Simulation summary

| compound | symmetry | theory | cell volume [Å³] | number of atoms in the cell | volume per atom [Å³] |
|---|---|---|---|---|---|
| Ti$_{2}$Co$_{5}$NiAl$_{4}$ | I4/mmm, No. 139 | r2SCAN+rVV10 | 284.2 | 24 | 11.84 |